Calculated properties

According to r2SCAN, Pd6TiMg5 (Cmmm) has a colour CIELAB (L*) of 83, a colour CIELAB (a*) of 3, a colour CIELAB (b*) of 5 and a colour CIELAB (C*) of 6.

At the r2SCAN+rVV10 level, GaNi3Te2 (P6_3/mmc) shows a colour CIELAB (L*) of 73, a colour CIELAB (a*) of -1, a colour CIELAB (b*) of -4 and a colour CIELAB (C*) of 4.

At the r2SCAN level, Nb4GaSiC2 (P-6m2) shows a colour CIELAB (L*) of 76, a colour CIELAB (a*) of 3, a colour CIELAB (b*) of 0.00 and a colour CIELAB (C*) of 3.

According to r2SCAN, Sc2RhIrIn4 (Amm2) has a colour CIELAB (L*) of 78, a colour CIELAB (a*) of 0.00, a colour CIELAB (b*) of -1 and a colour CIELAB (C*) of 1.

At the r2SCAN level, Sn3Mg6Ca2 (P-62m) shows a colour CIELAB (L*) of 79, a colour CIELAB (a*) of 0.00, a colour CIELAB (b*) of -6 and a colour CIELAB (C*) of 6.

According to r2SCAN, Pt5Ge2 (P4/mmm) has a colour CIELAB (L*) of 85, a colour CIELAB (a*) of 0.00, a colour CIELAB (b*) of 1 and a colour CIELAB (C*) of 1.

According to r2SCAN, HfTe (I4_1md) has a colour CIELAB (L*) of 72, a colour CIELAB (a*) of 3, a colour CIELAB (b*) of 1 and a colour CIELAB (C*) of 3.

At the r2SCAN level, Al13Fe3 (R3c) shows a colour CIELAB (L*) of 78, a colour CIELAB (a*) of 2, a colour CIELAB (b*) of 0.00 and a colour CIELAB (C*) of 2.